monoclinic W9Hg2O27 in Cm, no. 8
functional: HSE06
M_tot: 0.00 μB per formula unit

triclinic Mo7Se8 in P-1, no. 2
functional: r2SCAN
remark: the magnetic order is undecided
magnetic moment per formula unit: 2.04 μB

orthorhombic CoTiAs in Pnma, no. 62
functional: r2SCAN+rVV10
total magnetic moment per formula unit: 0.00 μB

orthorhombic AlIn3Li2 in Pmma, no. 51
functional: r2SCAN
magnetic moment per formula unit: 0.00 μB

tetragonal PbPd5As in P4/mmm, no. 123
functional: r2SCAN
net moment: 0.00 μB/formula unit

Co4Ni5 in I4/mmm
functional: HSE06
total magnetic moment per formula unit: 11.65 μB

orthorhombic FeNaAsO4 in Pnma, no. 62
functional: PBE
remark: not the ground state
magnetic moment: 4.00 μB/formula unit

monoclinic VCaF5 in C2/c, no. 15
functional: r2SCAN+U
total magnetic moment: 0.00 μB/formula unit